First-principles data

ThSrRb₂S₄ (P2/m), Ho on the Th site (Ho_{Th}) / r2SCAN+rVV10 with HSE06 band edges / unpaired electrons outside 4f shells (charge +1) 0.00 / unpaired electrons outside 4f shells (charge 0) 1 / unpaired electrons outside 4f shells (charge -1) 0.00
cubic Au3NbTe4 (#215), Dy atom occupying an Au lattice site / r2SCAN+rVV10 with HSE06 band edges / unpaired electrons outside 4f shells (charge +2) 0.00 / unpaired electrons outside 4f shells (charge +1) 1 / unpaired electrons outside 4f shells (charge 0) 0.00
CsYCdSe3 (Cmcm), Gd on Cd's site / r2SCAN+rVV10 with HSE06 band edges / unpaired electrons outside 4f shells (charge +1) 0.00 / unpaired electrons outside 4f shells (charge 0) 1 / unpaired electrons outside 4f shells (charge -1) 0.00
zirconium oxide (Pca2₁), Er on the Zr site (Er_{Zr}) / r2SCAN with HSE06 band edges / unpaired electrons outside 4f shells (charge +1) 0.00 / unpaired electrons outside 4f shells (charge 0) 1 / unpaired electrons outside 4f shells (charge -1) 0.00